DFT-r2SCAN gives LaRh4In6 in I-42m a cell volume V of 477.0 Å³ and a number of formula units Z of 2.
DFT-r2SCAN predicts that monoclinic FeCo$_4$Ni$_2$Pd in Pm, No. 6 has a cell volume V (Z = 1) of 91.72 Å³ and a volume per atom of 11.47 Å³.
PET-MAD-S 1.6 (machine-learned potential) predicts that tetragonal V$_4$MnRu in P4/mmm, No. 123 has a cell volume V of 76.25 Å³ and a number of formula units Z of 1.
PET-OMat-S (machine-learned potential) predicts that triclinic Cs$_2$NaLi$_2$Br$_5$ in P$\bar{1}$, No. 2 has a cell volume V of 733.7 Å³, a number of atoms in the cell of 20 and a volume per atom of 36.69 Å³.
DFT-r2SCAN predicts that tetragonal Fe$_2$Co$_4$AlGa in P4/nmm, No. 129 has a cell volume V of 181.7 Å³ and a number of atoms in the cell of 16.
DFT-PBE predicts that orthorhombic La$_4$B$_7$C$_9$ in Pmm2, No. 25 has a cell volume V of 230.6 Å³ and a number of formula units Z of 1.
DFT-PBEsol gives monoclinic GeSnSe$_2$ in C2/m, No. 12 a cell volume V (8 atoms) of 192.2 Å³.
r2SCAN+U+rVV10 predicts that Mg2MnSnO6 in R3 has a cell volume V (hexagonal axes, 30 atoms) of 311.1 Å³.
r2SCAN+U predicts that tetragonal GaCrSnO$_6$ in P4$_2$nm, No. 102 has a cell volume V (18 atoms) of 187.6 Å³ and a volume per atom of 10.42 Å³.
DFT-r2SCAN gives LuAlB4 in Cmmm a cell volume V (Z = 4) of 234.4 Å³.
DFT-r2SCAN predicts that Tl2SnF6 in Fm-3m has a cell volume V (Z = 4) of 648.0 Å³.
DFT-PBE predicts that orthorhombic RuPdSi$_2$ in Pmn2$_1$, No. 31 has a cell volume V of 113.4 Å³ and a number of atoms in the cell of 8.
DFT-r2SCAN predicts that tetragonal NaAlTe$_2$ in P$\bar{4}$m2, No. 115 has a cell volume V of 136.5 Å³ and a number of atoms in the cell of 4.
HSE06+D3(BJ) gives C5H5Cl3GaN in P21/c a cell volume V (Z = 4) of 881.7 Å³ and a volume per atom of 14.69 Å³.
DFT-r2SCAN predicts that tetragonal Cu$_2$ZnCl$_4$ in P$\bar{4}$2m, No. 111 has a cell volume V of 150.2 Å³ and a number of formula units Z of 1.
r2SCAN+rVV10 gives orthorhombic Nb$_4$Co$_2$Ag in Cmmm, No. 65 a cell volume V (14 atoms) of 214.4 Å³.
rigid-ion Morse (force field) gives akimotoite (MgSiO$_3$) a cell volume V (hexagonal axes, 30 atoms) of 277.7 Å³.
MS1 predicts that zincblende BeTe has a cell volume V (8 atoms) of 180.4 Å³.
DFT-PBEsol gives tetragonal Ti$_2$TaNbCo$_{12}$ in I4/mmm, No. 139 a cell volume V of 359.2 Å³, a number of formula units Z of 2 and a volume per atom of 11.22 Å³.
DFT-r2SCAN predicts that Sc5Cu2Sb in I4/mcm has a cell volume V (32 atoms) of 654.7 Å³.
DFT-PBE predicts that rhombohedral GaAlO$_3$ in R3c, No. 161 has a cell volume V (hexagonal axes) of 283.5 Å³, a number of formula units Z of 6 and a volume per atom of 9.450 Å³.
AM05 predicts that PtPdSi4 in P4/mmm has a cell volume V (6 atoms) of 94.71 Å³.
DFT-r2SCAN predicts that LiMg2AlTe4 in I-4 has a cell volume V (16 atoms) of 509.0 Å³ and a volume per atom of 31.81 Å³.
r2SCAN+rVV10 gives Ba$_{3}$La$_{2}$P$_{6}$U in C2/m, monoclinic a cell volume V of 704.2 Å³, a number of atoms in the cell of 24 and a volume per atom of 29.34 Å³.
DFT-r2SCAN gives Sc6P2S3 in C2/m a cell volume V of 423.1 Å³ and a number of formula units Z of 2.
MACE-MPA-0 (machine-learned potential) predicts that monoclinic Mn$_2$CoIrNi$_5$ in Cm, No. 8 has a cell volume V (Z = 2) of 212.6 Å³ and a volume per atom of 11.81 Å³.
DFT-r2SCAN gives tetragonal Ti$_8$Mo$_2$CoNi in I4/mmm, No. 139 a cell volume V (24 atoms) of 366.2 Å³.
DFT-r2SCAN predicts that tetragonal RaCd$_2$As$_2$ in I4/mmm, No. 139 has a cell volume V of 275.8 Å³ and a number of formula units Z of 2.
DFT (LDA) predicts that cubic Ba$_2$LuPO$_6$ in Fm$\bar{3}$m, No. 225 has a cell volume V of 485.6 Å³, a number of atoms in the cell of 40 and a volume per atom of 12.14 Å³.
SevenNet-l3i5 (machine-learned potential) gives monoclinic Cs$_4$NiPtSe$_4$ in Cm, No. 8 a cell volume V of 686.5 Å³ and a number of atoms in the cell of 20.
DFT-PBE predicts that cubic SrRuO$_3$ in Pm$\bar{3}$m, No. 221 has a cell volume V (Z = 1) of 62.42 Å³ and a volume per atom of 12.48 Å³.
MACE-MPA-0 (machine-learned potential) gives hexagonal TiZnAl in P6$_3$/mmc, No. 194 a cell volume V of 91.76 Å³ and a number of atoms in the cell of 6.